Within r2SCAN, the Mn-Pt-Au-Zn compound MnPtAuZn (I-4m2) is found to have an E_form of -0.45 eV atom⁻¹.

the Nb-Cu compound Nb2Cu3 (Immm) was studied in r2SCAN, where its E_form equals 0.10 eV atom⁻¹.

K3Ag2PdF9 (P-3m1) was studied in r2SCAN, where its E_form equals -2.09 eV atom⁻¹.

CuHfSnO5 (P21) was studied in r2SCAN+rVV10, where its E_form equals -2.31 eV atom⁻¹.

C12H16AgClN4O6 (P-421c) was studied in r2SCAN+rVV10, where its E_form equals -0.10 eV atom⁻¹.

Within HSE06, the Sc-Cu-Pb compound ScCuPb (P63mc) is found to have an E_form of -0.43 eV atom⁻¹.

the zirconium silver silicide ZrAgSi2 (P4/nmm) was studied in LAK (remark: doubtful: it includes the strain energy of another functional's geometry), where its E_form equals -0.19 eV atom⁻¹.

Y3Te2Se (I4/mmm) was studied in r2SCAN+rVV10, where its E_form equals -1.69 eV atom⁻¹.

LaNiCu2 (R3m) was studied in HSE06 (remark: doubtful: it includes the strain energy of another functional's geometry), where its E_form equals -0.19 eV atom⁻¹.

A random alloy of CaAl3.6Ga0.4O7 (C2/c) was studied in r2SCAN, where its E_form equals -3.21 eV atom⁻¹.

Ga22O5Se23 (Cm) was studied in r2SCAN, where its E_form equals -0.87 eV atom⁻¹.

Within LDA, Zr4Ag (I4/mmm) (remark: doubtful: it includes the strain energy of another functional's geometry) is found to have an E_form of -0.05 eV atom⁻¹.

the gadolinium iron phosphide Gd2Fe12P7 (Pm) was studied in r2SCAN, where its E_form equals -0.54 eV atom⁻¹.

the molybdenum chromium silicide MoCr2Si (Ama2) was studied in r2SCAN, where its E_form equals -0.17 eV atom⁻¹.

In2Al3As4Sb (Imm2) was studied in r2SCAN, where its E_form equals -0.45 eV atom⁻¹.

Within PBEsol, the magnesium cobalt germanide MgCoGe (P4/nmm) is found to have an E_form of -0.33 eV atom⁻¹.

Within r2SCAN, the W-Co-Al compound WCo5Al4 (P4/mmm) is found to have an E_form of -0.40 eV atom⁻¹.

the W-Nb-Al compound W2NbAl5 (I4/mmm) was studied in HSE06 (remark: doubtful: it includes the strain energy of another functional's geometry), where its E_form equals -0.16 eV atom⁻¹.

Within r2SCAN, the magnesium cadmium zinc selenide MgCd2Zn3Se6 (Cm) is found to have an E_form of -0.91 eV atom⁻¹.

the calcium lanthanum iron oxide CaLa2FeO6 (C2/m) was studied in r2SCAN+U, where its E_form equals -2.98 eV atom⁻¹.

Ta2Ti2CN (P-3m1) was studied in HSE06, where its E_form equals -1.08 eV atom⁻¹.

Within r2SCAN+U, Ni2FeGeO6 (P1) is found to have an E_form of -1.47 eV atom⁻¹.

Within r2SCAN, GdNiO3 (Pnma) is found to have an E_form of -2.46 eV atom⁻¹.

Mo3S4 (R-3) was studied in r2SCAN+rVV10, where its E_form equals -0.78 eV atom⁻¹.